compound & space group & functional & adsorption energy of CH3 by HSE06 [eV] \\
\hline
Mg$_2$Pd$_5$Sn(041) & Pbam & the study of adsorption in HSE06 (starting from r²SCAN's structures) & 0.78 \\